Calculated properties

AgLi3Sr4Te4F4 [I-42m, no. 121], uniaxial strain ∥ [110]: -1%
functional: HSE06 hybrid DFT
theoretical Eg: 3.29 eV

Cs2Pu2O7 [C2/m]
functional: r2SCAN meta-GGA
hull distance: 0.0 meV/atom
atomisation energy per atom: 5.12 eV/atom
density: 6.81 g/cc

Nb2CSe2 [P-3m1, no. 164], 2D slab, 1 layer thick
functional: DFT-LDA
work function Φ: 5.34 eV

Pd6DyNaO8 [Pm-3, no. 200], at a temperature of 600 K
functional: r2SCAN meta-GGA
frequency at 50% cumulative lattice thermal conductivity for 100 nm grains: 73 cm^-1
frequency at 90% cumulative lattice thermal conductivity for 100 nm grains: 198 cm^-1